Simulation summary

Crystal & Space group & System & Functional & Remark & ΔE relative to the P3m1 ordered structure (0% unlike pairs) [meV per atom] \\
\hline
ordered W$_{0.25}$Mo$_{0.75}$SSe$_{0.5}$Te$_{0.5}$ & No. 156 & P3m1 ordering, 8% unlike pairs & r²SCAN+rVV10 & doubtful: it includes the strain energy of another functional's geometry & -0.898 \\